Computed values

| Formula | Space group | Method | Remark | Result |
|---|---|---|---|---|
| Pb2SICl | P3m1 | r²SCAN+rVV10 | - | cell volume 161.2 Å³; number of formula units Z 1 |
| monoclinic Mo2HfO8 | C2/c, #15 | HSE06 | - | cell volume (44 atoms) 572.0 Å³ |
| B7N4P3 | I-4m2, #119 | PET-OMAD-S (machine-learned potential) | - | cell volume (Z = 2) 225.7 Å³ |
| Au6Cs2Se3S | Cm, #8 | PBEsol | - | cell volume 705.5 Å³; number of formula units Z 2; volume per atom 29.39 Å³ |
| PtVSe2Te2 | P-3m1, #164 | r²SCAN+rVV10 | - | cell volume (Z = 1) 140.2 Å³; volume per atom 23.36 Å³ |
| WTa3C4 | Pm-3m, #221 | MS2 | - | cell volume (Z = 1) 86.54 Å³; volume per atom 10.82 Å³ |
| GaZnLa | P6_3mc, #186 | r2SCAN | - | cell volume (Z = 2) 139.0 Å³ |
| Co2Ni5Na2O14 | C2, #5 | r²SCAN+rVV10 | - | cell volume 933.8 Å³; number of atoms in the cell 92; volume per atom 10.15 Å³ |
| VWNb2O8 | Cmm2, #35 | PET-OMat-S (machine-learned potential) | not the ground state; doubtful: it relaxed to a cell whose proportions differ from the given one's by over 8% | cell volume 292.0 Å³; number of formula units Z 2; volume per atom 12.17 Å³ |
| RuLuGe | P-62m, #189 | r2SCAN | - | cell volume (9 atoms) 156.0 Å³; volume per atom 17.33 Å³ |
| FeTi2Si2 | C2/m, #12 | r2SCAN | - | cell volume (Z = 4) 279.0 Å³; volume per atom 13.95 Å³ |
| Ba3Sr2Sn4O13 | Cmcm | r²SCAN+rVV10 | - | cell volume 1252 Å³; number of formula units Z 4; volume per atom 14.23 Å³ |
| MgEuSi2O6 | C2/c, #15 | r2SCAN | - | cell volume (40 atoms) 461.6 Å³ |
| TaKTe3 | P6_3/mmc, #194 | r²SCAN+rVV10 | - | cell volume 332.5 Å³; number of atoms in the cell 10 |
| Nb2S5 | C2/m, #12 | PBE | - | cell volume 433.6 Å³; number of atoms in the cell 14 |
| TaRuPtCu | Pmmm | MACE-MPA-0 (machine-learned potential) | - | cell volume 58.06 Å³; number of formula units Z 1; volume per atom 14.51 Å³ |
| CoZn3 | P63/mmc | r2SCAN | - | cell volume (8 atoms) 102.4 Å³ |
| GeBi4Te7 | P-3m1, #164 | rev-vdW-DF2 | - | cell volume (12 atoms) 400.2 Å³ |
| MgLaCoAl2 | P4/mmm | SevenNet-l3i5 (machine-learned potential) | - | cell volume 98.73 Å³; number of atoms in the cell 5 |
| AlLaSeS | Pm, #6 | HSE06 | - | cell volume 94.48 Å³; number of atoms in the cell 4 |
| NiN | F-43m, #216 | HSE06 | - | cell volume (Z = 4) 77.65 Å³; volume per atom 9.706 Å³ |
| Pt4NiPd4 | I4/mmm, #139 | HISS | doubtful | cell volume 265.5 Å³; number of atoms in the cell 18 |
| Fe3Si | P6_3/mmc, #194 | r2SCAN | - | cell volume 91.60 Å³; number of atoms in the cell 8 |
| Ta2BaO6 | P-31m, #162 | r2SCAN | - | cell volume (Z = 1) 140.9 Å³ |
| Sn12PbBa3O16 | P-6, #174 | r²SCANh | - | cell volume 611.2 Å³; number of atoms in the cell 32 |
| La3GdW6O23S | P1 | r2SCAN | - | cell volume (Z = 1) 518.8 Å³ |
| Co2FeCr | P4/mmm, #123 | r2SCAN | - | cell volume 45.64 Å³; number of atoms in the cell 4 |
| Cd10Au4As | R-3m, #166 | r2SCAN | - | cell volume (hexagonal axes) 1040 Å³; number of atoms in the cell 45 |
| KCuHfS3 | Cmcm | r2SCAN | - | cell volume 511.9 Å³; number of formula units Z 4 |
| 1T-HfS2 | P-3m1, #164 | PBE+D3(BJ) | - | cell volume 64.68 Å³; number of atoms in the cell 3; volume per atom 21.56 Å³ |
| HfTiTa4Nb2C8 | P-1 | SevenNet-l3i5 (machine-learned potential) | - | cell volume 181.3 Å³; number of atoms in the cell 16 |
| Fe2SrSb2 | P-3m1, #164 | LDA | - | cell volume 110.6 Å³; number of atoms in the cell 5 |